Simulation summary

K(NH3)2NH2 (C222_1)
functional: r²SCAN+rVV10 and r²SCAN
frequency of the most intense IR-active phonon: 3172 cm^-1
maximum IR mode intensity: 1229 km/mol
total infrared absorption intensity: 4006 km/mol
max. polar LO freq.: 3475 cm^-1

PtCrTaO6 (P42nm)
functional: r²SCAN+U
O 2p orbital occupancy per atom: 4.9
barycentre of the filled part of the O 2p band referenced to the valence band edge Ev: -3.98 eV

MoCuAl10 (P-1), neutral B interstitial, 36-atom cell
functional: DFT-r2SCAN
largest displacement magnitude among host-lattice atoms: 0.495 Å

Ta4MoCr (P4/mmm)
functional: DFT-PBEsol
electronic density of states near the Fermi level (within about 0.4 eV): 1.021 states/eV per atom

Sc2Ti2CdSb (I4mm)
functional: r²SCAN+rVV10
electronic density of states near the Fermi level (within about 0.2 eV): 0.830 states/eV per atom
spin polarization around the Fermi energy: 24.74 %
largest local spin magnetic moment μ_spin: 1.137 μB

ordered Cd0.75Zn0.25S (P-43m)
functional: DFT-r2SCAN
mean on-site interatomic force constant (IFC) for Cd: 97 N/m
mean on-site interatomic force constant (IFC) for Zn: 97 N/m
mean on-site interatomic force constant (IFC) for S: 131 N/m

P42/mmc PtS(110) on Fm-3m MnO(100)
functional: r²SCAN+rVV10 with HSE06 band edges
valence-band offset (PtS minus MnO): 0.829 eV
conduction-band offset (PtS minus MnO): -0.614 eV

RhPt2Ag (P4/mmm)
functional: DFT-r2SCAN
Rh 4d orbital occupancy per atom: 8.1
rhodium 4d band centre (filled states only, Fermi level at zero): -2.89 eV
Pt 5d orbital occupancy per atom: 9.0
platinum 5d band centre (filled states only, Fermi level at zero): -3.16 eV
Ag 4d orbital occupancy per atom: 9.8
silver 4d band centre (filled states only, Fermi level at zero): -4.42 eV

LiAgUBr6 (Pnn2)
functional: DFT-HSE06
calculated minimum direct band gap: 2.71 eV

DyTiO3Cl (C2/m)
functional: DFT-r2SCAN
mean net atomic charge of Dy from Bader analysis: 2.20 e
mean net atomic charge of Ti from Bader analysis: 2.34 e
mean net atomic charge of O from Bader analysis: -1.26 e
mean net atomic charge of Cl from Bader analysis: -0.77 e

LuSc3Ti2Co6 (Cm)
functional: DFT-r2SCAN
remark: doubtful
magnetic moment per atom: 0.23 Bohr magnetons per atom

Sc2SnS4 (R-3m)
functional: DFT (LDA)
remark: doubtful: it includes the strain energy of another functional's geometry
E_f: -0.96 eV atom⁻¹

LiCa2Pd3 (R-3m)
functional: DFT-r2SCAN
ρλ along the worst axis: 22.0 ×10⁻¹⁶ Ω m²

TaRu3 (P-6m2), temp. 300 K
functional: DFT-r2SCAN
median heat-carrier MFP: 17 nm
median group velocity of heat-carrying phonons: 2.3 km/s
median heat-carrier lifetime: 6.8 ps

Ba2InGaO5 (Imma), N on O's site, site 4c at 0.25 0.25 0.25
functional: r²SCAN with HSE06 band edges
zero-phonon energy for electron capture at a centre of charge 0: 1.56 eV
reorganization energy for electron capture by the q = 0 defect: 0.95 eV
mean phonon energy ħω for electron capture at q = 0: 50 meV
Huang–Rhys factor (lower bound) for electron capture in the 0 charge state: 18.9
classical barrier for nonradiative electron capture in the 0 charge state: 0.10 eV
photoluminescence peak energy for radiative recombination of a conduction-band electron with the defect in charge state 0: 0.61 eV

CuSe2 (Pnnm)
functional: DFT-r2SCAN
lightness in the CIE L*a*b* color space: 62
CIE a*: 0.00
b* (CIELAB color): -11
C*: 11

RhGa2Al6 (P-62m)
functional: DFT-r2SCAN
ε″ (interband, 0.5 eV): 43
ε″ (interband, 0.75 eV): 28
ε″ (interband, 1 eV): 42
ε″ (interband, 1.25 eV): 26
ε″ (interband, 1.5 eV): 25
ε″ (interband, 2 eV): 48

ordered Zr0.5Ti0.5O2 (P2/c), p-type transport
functional: HSE06 + SOC
peak τ-scaled power factor σS²/τ at 300 K: 16 ×10¹⁰ W/(m K² s)
peak τ-scaled power factor σS²/τ at 600 K: 43 ×10¹⁰ W/(m K² s)
peak τ-scaled power factor σS²/τ at 900 K: 59 ×10¹⁰ W/(m K² s)

TiNb2Si6 (C222), In_Si defect (next to 4 Nb, 9 Si and 1 Ti), 1 out of 24
functional: DFT-PBEsol
ΔE_sub: 1.94 eV

SrNb8O14 (Pbam)
functional: DFT-r2SCAN
ΔE(VB1–VB2): 0.00 eV

La2MnTiS6 (P2_1/c)
functional: r²SCAN and HSE06
static εr: 48.7

SrB2S4 (P2_1/c), Sr_i defect
functional: r²SCAN with HSE06 band edges
remark: further charges may be stable
E(+1/+2) - E_VBM: 2.47 eV
E_CBM - E(+1/+2): 1.36 eV
E(0/+1) - E_VBM: 3.21 eV
E_CBM - E(0/+1): 0.61 eV

SnZrI4Cl2 (P-1)
functional: DFT-r2SCAN
E_f: -1.24 eV atom⁻¹

HgP2 (R3m)
functional: r²SCAN and r²SCAN+rVV10
max. polar LO freq.: 539 cm^-1